Crystal; Space group; Functional; Result
orthorhombic Al4Sc3La; Pmma; DFT (r2SCAN); "3p orbital population per Al atom (occupied states) 2.3; DOS-weighted average of E − EF over occupied Al 3p states -2.39 eV"
monoclinic InAuPt2Ba8; P2/m; DFT (r2SCAN); "5p orbital population per Ba atom (occupied states) 6.0; DOS-weighted average of E − EF over occupied Ba 5p states -14.49 eV; 5d orbital population per Pt atom (occupied states) 9.5; DOS-weighted average of E − EF over occupied Pt 5d states -3.03 eV; 5d orbital population per Au atom (occupied states) 9.9; DOS-weighted average of E − EF over occupied Au 5d states -4.83 eV"
tetragonal Al3ZnAu4Y2; P-4m2; DFT (r2SCAN); "4d orbital population per Y atom (occupied states) 2.1; DOS-weighted average of E − EF over occupied Y 4d states -2.24 eV; 5d orbital population per Au atom (occupied states) 9.6; DOS-weighted average of E − EF over occupied Au 5d states -5.47 eV; 3d orbital population per Zn atom (occupied states) 10; DOS-weighted average of E − EF over occupied Zn 3d states -7.41 eV"
rhombohedral NpLaLi2O6; R-3; DFT (r2SCAN); "5d orbital population per La atom (occupied states) 1.0; VBM-referenced center of mass of the occupied La 5d partial DOS -2.37 eV; 4f orbital population per La atom (occupied states) 0.2; VBM-referenced center of mass of the occupied La 4f partial DOS -1.32 eV; 6d orbital population per Np atom (occupied states) 1.7; VBM-referenced center of mass of the occupied Np 6d partial DOS -3.17 eV"